{"compound": "Ti5Ru3", "space_group": "P4/mmm", "method": "DFT (r2SCAN)", "interband ε2 (3 eV)": 24, "interband ε2 (5 eV)": 12}
{"compound": "tetragonal Ba4Zr3TiO12", "space_group": "P4/mmm", "method": "DFT (r2SCAN)", "field gradient Vzz (Ti) [×10²¹ V/m²]": -7.98, "field gradient's asymmetry (Ti)": 0.00, "quadrupole coupling size (Ti) [MHz]": 47.7, "highest NQR line (Ti) [MHz]": 10.2}
{"compound": "monoclinic Ag2Al2SeS3", "space_group": "C2", "system": "sulfur monovacancy, site 4c at 0.25 0.27 0.7", "method": "r2SCAN with HSE06 band edges", "unpaired electrons (charge +2)": 0.00, "unpaired electrons (charge 0)": 0.00, "unpaired electrons (charge -1)": 1}
{"compound": "chalcopyrite CuBSe2", "method": "AMSET (on r2SCAN's bands)", "mobility of electrons in the photodiode [cm²/(V s)]": 478.3, "mobility of holes in the photodiode [cm²/(V s)]": 378.9}